r2SCAN predicts that ScMg₅Pd₆ (P2/m) has a unit cell volume of 193.3 Å³ and a number of formula units Z of 1.
r2SCAN gives Be₆PbGe₅P₁₂ (C2) a unit cell volume of 864.5 Å³, a number of atoms in the cell of 48 and a volume per atom of 18.01 Å³.
vdW-DF3-opt1 predicts that Mg2Nb2Zr (I4/mmm) has a unit cell volume of 196.0 Å³ and a number of formula units Z of 2.
LDA predicts that Ta₃Ru (P4/mmm) has a unit cell volume of 64.20 Å³ and a number of atoms in the cell of 4.
PBE predicts that Ga₅AlAs₅Bi (P3m1) has a unit cell volume (12 atoms) of 304.5 Å³ and a volume per atom of 25.38 Å³.
MACE-MPA-0+D3(BJ) (machine-learned potential) gives Mg2Zn2S3Se (Amm2) a unit cell volume of 348.4 Å³ and a number of atoms in the cell of 16.
PET-OMat-S (machine-learned potential) predicts that NiPd3Pt4Bi8 (P-3m1) has a unit cell volume of 368.4 Å³ and a number of atoms in the cell of 16.
PBEsol gives Sc₂O₃ (R3m) a unit cell volume (hexagonal axes) of 182.0 Å³, a number of atoms in the cell of 15 and a volume per atom of 12.13 Å³.
r2SCAN predicts that Mn₄Co₅Ga (P4/mmm) has a unit cell volume (Z = 1) of 115.9 Å³.
r2SCAN predicts that hcp Zn (P6₃/mmc) has a unit cell volume of 29.28 Å³ and a number of atoms in the cell of 2.
r²SCAN+rVV10 predicts that LaMnSbO (P4/nmm) has a unit cell volume (Z = 2) of 170.3 Å³.
PET-OMAD-S (machine-learned potential) gives Y₄Se₃STe₂ (C2) a unit cell volume of 605.5 Å³ and a number of formula units Z of 2.
PBEsol predicts that ordered In₀.₅Ga₀.₅N (P3m1) has a unit cell volume of 53.41 Å³ and a number of atoms in the cell of 4.
r2SCAN gives CaPb2Br6 (Immm) a unit cell volume of 581.2 Å³ and a number of atoms in the cell of 18.
SCAN+rVV10 gives RuIn2 (P4/mmm) a unit cell volume of 62.19 Å³ and a number of atoms in the cell of 3.
PBEsol gives Fe₃C (P6₃22) a unit cell volume of 77.36 Å³, a number of atoms in the cell of 8 and a volume per atom of 9.670 Å³.
r2SCAN gives BaPbCu2Te4 (Imma) a unit cell volume (Z = 4) of 970.1 Å³.
MACE-MPA-0 (machine-learned potential) gives antiperovskite Fe₃RhN (Pm-3m) a unit cell volume of 57.33 Å³, a number of atoms in the cell of 5 and a volume per atom of 11.47 Å³.
MACE-MPA-0 (machine-learned potential) gives CdYO₂Br (P2₁/m) a unit cell volume (10 atoms) of 218.2 Å³.
PET-OMat-S (machine-learned potential) predicts that VRh (Cmmm) has a unit cell volume of 109.5 Å³ and a number of formula units Z of 4.
HISS gives LaSc₂NSe₂ (P-3m1) a unit cell volume of 113.2 Å³ and a number of atoms in the cell of 6.
PBE gives γ-MnSe (remark: not the ground state) a unit cell volume (4 atoms) of 104.8 Å³.
LDA predicts that LiI (Fm-3m) has a unit cell volume (8 atoms) of 197.5 Å³.
LDA predicts that AlSe (I4/mmm) has a unit cell volume of 154.4 Å³ and a number of formula units Z of 4.